First-principles data

Within r2SCAN meta-GGA, ScHfPSe (R3m) is found to have an avg. Bader charge (Sc) of 1.55 e, an avg. Bader charge (Hf) of 1.79 e, an avg. Bader charge (P) of -1.99 e and an avg. Bader charge (Se) of -1.35 e.

Within r2SCAN+U, CrLi$_{2}$Cl$_{4}$ (C2/m) is found to have an avg. Bader charge (Li) of 0.92 e, an avg. Bader charge (Cr) of 1.37 e and an avg. Bader charge (Cl) of -0.80 e.

Within r2SCAN meta-GGA, AgMnLaGe$_{2}$ (I$\bar{4}$m2) is found to have an avg. Bader charge (La) of 1.52 e, an avg. Bader charge (Mn) of 0.58 e, an avg. Bader charge (Ag) of -0.43 e and an avg. Bader charge (Ge) of -0.83 e.

ordered Ba$_{0.75}$Ca$_{0.25}$Ag (P4/mmm) was studied in r2SCAN meta-GGA, where its avg. Bader charge (Ba) equals 1.11 e, its avg. Bader charge (Ca) equals 1.36 e and its avg. Bader charge (Ag) equals -1.17 e.

Within r2SCAN+rVV10, C$_{28}$H$_{46}$Ni (P$\bar{1}$) is found to have an avg. Bader charge (Ni) of 0.80 e, an avg. Bader charge (C) of -0.04 e and an avg. Bader charge (H) of 0.01 e.

NiCo$_{7}$Si$_{16}$ (Fm$\bar{3}$m) was studied in r2SCAN meta-GGA, where its avg. Bader charge (Co) equals -1.13 e, its avg. Bader charge (Ni) equals -1.11 e and its avg. Bader charge (Si) equals 0.56 e.

Within r2SCAN+U, UTlLiBr$_{6}$ (P$\bar{3}$1c) is found to have an avg. Bader charge (Li) of 0.92 e, an avg. Bader charge (Tl) of 0.75 e, an avg. Bader charge (U) of 2.27 e and an avg. Bader charge (Br) of -0.66 e.

Within r2SCAN meta-GGA, Nb3V2Rh (Cmmm) is found to have an avg. Bader charge (Nb) of 0.31 e, an avg. Bader charge (V) of 0.25 e and an avg. Bader charge (Rh) of -1.44 e.

CsIO$_{3}$ (cesium iodate) (R3m) was studied in r2SCAN meta-GGA, where its avg. Bader charge (Cs) equals 0.89 e, its avg. Bader charge (I) equals 2.63 e and its avg. Bader charge (O) equals -1.17 e.

Au$_{2}$EuBa (Pmn2$_{1}$) was studied in r2SCAN meta-GGA, where its avg. Bader charge (Ba) equals 1.19 e, its avg. Bader charge (Eu) equals 1.28 e and its avg. Bader charge (Au) equals -1.24 e.

Pt$_{5}$Rh$_{5}$Ru$_{2}$ (C2/m) was studied in r2SCAN meta-GGA, where its avg. Bader charge (Ru) equals 0.43 e, its avg. Bader charge (Rh) equals 0.10 e and its avg. Bader charge (Pt) equals -0.27 e.

CrInF$_{4}$ (C2/c) was studied in r2SCAN+U, where its avg. Bader charge (In) equals 0.94 e, its avg. Bader charge (Cr) equals 2.08 e and its avg. Bader charge (F) equals -0.75 e.